First-principles data

crystal  symmetry  case  method  result
BaCoIrGe₂  I4̄m2, #119  Mössbauer hyperfine parameters of 193Ir  DFT (r2SCAN)  Ir IS vs. Ir metal 0.05 mm/s
Ba₃Ir₂Zn₇  I4/mmm, #139  Mössbauer hyperfine parameters of 193Ir  DFT (r2SCAN)  Ir IS vs. Ir metal 0.50 mm/s
CoNi2Ir  P2/m  193Ir Mössbauer spectrum  DFT (r2SCAN)  Ir IS vs. Ir metal 1.10 mm/s
Mn₂Fe₂IrPtAl₂  P4̄m2, #115  Mössbauer hyperfine parameters of 193Ir  DFT (r2SCAN)  Ir IS vs. Ir metal 0.54 mm/s
La₃Ir₂Al₄  C2/m, #12  Mössbauer hyperfine parameters of 193Ir  DFT (r2SCAN)  Ir IS vs. Ir metal 0.94 mm/s
Nb₆Rh₅Ir  Immm, #71  Mössbauer hyperfine parameters of 193Ir  DFT (r2SCAN)  Ir IS vs. Ir metal 1.42 mm/s
YIrPdIn  F4̄3m, #216  Mössbauer hyperfine parameters of 193Ir  DFT (r2SCAN)  Ir IS vs. Ir metal 0.45 mm/s; electric quadrupole splitting at the iridium nucleus 0.00 mm/s